PBEsol run on cubic TiCu5 [F-43m, No. 216] finished: bulk modulus K = 162 GPa
r2SCAN run on mertieite (Pd8Sb3) finished: bulk modulus K = 146 GPa
PET-OMat-S (machine-learned potential) run on trigonal V2Cr4C3N3 [P3m1, No. 156] finished: bulk modulus K = 352 GPa
r²SCAN+rVV10 run on gamma-copper(I) bromide [F-43m, No. 216] finished: bulk modulus K = 54 GPa; vs measured: bulk modulus 38.7 GPa
r2SCAN run on hexagonal Sr5V3O13 [P6_3/m, No. 176] finished: bulk modulus K = 74 GPa
PBEsol run on NaInTiF6 [P312] finished: bulk modulus K = 25 GPa
r2SCAN run on rhombohedral LaAgAl2 [R-3m, No. 166] finished: bulk modulus K = 78 GPa
MACE-MPA-0 (machine-learned potential) run on orthorhombic PtPd5GeSi2 [Amm2, No. 38] finished: bulk modulus K = 172 GPa
r2SCAN run on Y2IrAl4Ge2 [I4/mmm] finished: bulk modulus K = 101 GPa
PBEsol run on Sr3Al3Si2SbO14 [P321] finished: bulk modulus K = 109 GPa
r²SCAN+rVV10 run on monoclinic Ba2SiAs2 [P2_1/c, No. 14] finished: bulk modulus K = 40 GPa
r2SCAN run on hexagonal TiFeP [P-62m, No. 189] finished: bulk modulus K = 185 GPa